Simulation summary

compound, symmetry, case, theory, remark, electronic specific-heat coefficient γ [mJ/(mol K²)], measured
CoB, #194, -, PBEsol+DMFT, -, 1.160, CoB (Pnma): Sommerfeld coefficient = 0.66 mJ/(mol K²)
TaNbInC, P-3m1, -, PBEsol+DMFT, -, 3.880, -
AlCoRu, #63, +1.6% (001) biaxial strain, PBEsol+DMFT, -, 51.48, -
MoGeO2, R-3m, "(11-20) surface, 4.2 Å film", PBEsol+DMFT, -, 20.932, -
Mg2Hf2Ti, I4/mmm, -, PBEsol+DMFT, -, 9.135, -
MoAs, #187, under uniaxial strain of -1% in the [0001] direction, PBEsol+DMFT, -, 2.478, -
marcasite-type RuN2, -, -, PBEsol+DMFT, -, 3.873, -
NiVBaP2, #119, "under biaxial strain of +2% in the (001) plane, other dimensions fixed", PBEsol+DMFT, -, 27.820, -
VMoS2Se2, #156, 2 GPa, PBEsol+DMFT, -, 13.356, -
Pt2Co2Ir, #85, fixed IrCo2Ni2 cell, PBEsol+DMFT, -, 23.870, -
TiHfN, #12, -, PBEsol+DMFT, -, 7.443, -
Ba2Ag2Pd2Sb3, I-4m2, -, PBEsol+DMFT, -, 3.087, -
Co6IrTa, #123, -, PBEsol+DMFT, -, 59.552, -
NbGe, Immm, -0.75% uniaxial strain along [100], PBEsol+DMFT, -, 1.416, -
AlFe6Ge2, #189, -, PBEsol+DMFT, -, 199.08, -
AuCuPb2O4, #123, fixed Ba2CuAuO4 cell, PBEsol+DMFT, "doubtful: the run may have ended in a false, metastable or unconverged electronic or spin state", 12.408, -
Sn2PdSc, #129, -, PBEsol+DMFT, -, 4.856, -
NbAuAl, Cmcm, -, PBEsol+DMFT, -, 6.870, -
Sn3Co6V2Ti, #71, 16 GPa, PBEsol+DMFT, -, 99.40, -
SnTiGe2Te2, P4mm, +2.4% uniaxial strain along [001], PBEsol+DMFT, -, 5.706, -
MoHf2Si2, #127, -, PBEsol+DMFT, -, 3.480, -
PdNi3C, #221, -, PBEsol+DMFT, -, 20.920, -
Pt4Rh4V, #139, "(110) surface, t_film = 5.8 Å", PBEsol+DMFT, -, 31.725, -
Pt5Co3, #123, -, PBEsol+DMFT, -, 131.52, -